First-principles data

DFT (r2SCAN) gives strontium nitride bromide (Sr2NBr) (R3̄m, no. 166) a 50 K vibrational entropy of 16.4 J/(mol K), a 100 K vibrational entropy of 51.2 J/(mol K), a 200 K vibrational entropy of 104.8 J/(mol K), a 298 K vibrational entropy of 140.8 J/(mol K), a 600 K vibrational entropy of 208.0 J/(mol K) and a 1000 K vibrational entropy of 258.4 J/(mol K).

DFT (r2SCAN) gives Ba₂Ag₃InSn₄ (P4̄m2, no. 115) an E_above_hull of 0.0 meV/atom, a cohesive energy of 3.26 eV atom⁻¹, a Fermi-level density of states of 0.43 per eV per atom, a bare electronic specific heat coefficient γ of 10.2 mJ/(mol K²), a theoretical density of 7.16 g/cm^3 and a formation energy with SOC of -0.452 eV atom⁻¹.

r2SCAN+rVV10, harmonic predicts that MgCdTe₂ (P4̄m2, no. 115) has a r2SCAN ratio of the top to the bottom of the first phonon gap (1 if gapless) of 1.46, a vibrational zero-point energy at the r²SCAN level of 24.3 meV/atom and a r2SCAN vibrational entropy at 298 K of 170.8 J/(mol K).

r2SCAN+rVV10 gives amorphous Nb19Ti12Ta6Te63 oxide (remark: a learned potential made the glass) a S_vib at T = 300 K of 2.66 k_B per atom and a ZPE of 65.8 meV/atom.